With r²SCAN, we obtain for cubic HfIrNb<sub>2</sub> (space group F-43m) a wavelength of the dip in R(λ) of 620 nm and a R at the reflectance dip of 59 %.
Calculations on electrons in Sr3V2O8 (space group R-3m) with HSE06+SOC yield a thermopower at 900 K for a doping level of 1e+18 cm⁻³ of -794 μV/K, a thermopower at 900 K for a doping level of 1e+19 cm⁻³ of -595 μV/K, a thermopower at 900 K for a doping level of 1e+20 cm⁻³ of -397 μV/K and a thermopower at 900 K for a doping level of 1e+21 cm⁻³ of -201 μV/K.
Calculations on trigonal I<sub>2</sub>SnY<sub>2</sub> (space group P-3m1) with r2SCAN+rVV10 yield an energy above the convex hull of 0.0 meV atom⁻¹, a cohesion energy of 4.33 eV atom⁻¹, a crystallographic density D<sub>x</sub> of 5.19 g/cm^3 and a ΔE<sub>f</sub> with SOC of -1.311 eV atom⁻¹.
With r2SCAN+rVV10, we obtain for WSbO5 (space group P-1) a crystallographic density D<sub>x</sub> of 7.97 g/cm^3, a formation energy with respect to competing phases of 161 meV atom⁻¹ and a cohesion energy of 5.48 eV atom⁻¹.
When Tl2Ge2S5 (phase not stated) is measured, the band gap is 2.6 eV. With r2SCAN+rVV10, we obtain for Tl2Ge2S5 (space group C2/c) a calculated direct band gap of 2.40 eV and a calculated E<sub>g</sub>^SOC of 2.19 eV.
With r2SCAN+U, we obtain for tetragonal AlCoMnO<sub>4</sub> (space group P4<sub>1</sub>22) a magnitude of e²qQ/h at the Mn site of 2.37 MHz, a highest ν<sub>NQR</sub>(Mn) of 0.675 MHz, an aluminum electric field gradient (V<sub>zz</sub>) of -1.21 ×10²¹ V/m², an asymmetry parameter η of the Al EFG tensor of 0.07, a magnitude of e²qQ/h at the Al site of 4.29 MHz and a highest ν<sub>NQR</sub>(Al) of 1.29 MHz.
With r²SCAN, we obtain for orthorhombic O<sub>4</sub>Tl<sub>3</sub>V (space group Imm2) a CBM effective mass of 1.10 m_0.
Calculations on tetragonal BaNb<sub>5</sub>O<sub>8</sub> (space group P4/m) (+0.75% (001) biaxial strain) with r²SCAN yield a DOS near E<sub>F</sub> (about ±0.4 eV) of 0.168 states/eV per atom, a strain-induced change in total energy of 1.870 meV atom⁻¹ and a direction-averaged in-plane stress σ<sub>ip</sub> (positive for tension) of 2.941 GPa.
Calculations on tetragonal Ca<sub>2</sub>LiNRh (space group P4/mmm) (in the unit cell of Ca<sub>2</sub>RhAgN) with PBEsol yield a product of resistivity and electron mean free path along the c direction of 7.057 10⁻¹⁶ Ω m².
With LC-ωPBE+SOC, we obtain for HfTiN2S (space group I4mm) (-0.5% biaxial strain in the (001) plane) a calculated band gap of 6.52 eV.
With r2SCAN+U, we obtain for CeCmZr2O7 (space group Imma) an energy above the convex hull of 0.0 meV atom⁻¹, a crystallographic density D<sub>x</sub> of 7.36 g/cm^3 and a net magnetic moment of 0.00 μB per formula unit.
Calculations on orthorhombic GeRh<sub>2</sub>Sc (space group Cmcm) with r²SCAN yield a Re ε<sub>r</sub> at 633 nm wavelength of 4.2 and an imaginary relative permittivity (2nk) at 633 nm of 21.